formula & space group & theory & result \\
\hline
ZnCm6Si2S14 & P3 & r²SCAN & volume of the conventional unit cell (23 atoms) 498.6 Å³ \\
Pb2Nb2O3(SeO3)4 & C2/c & BLYP & volume of the conventional unit cell 1596 Å³; number of formula units Z 4 \\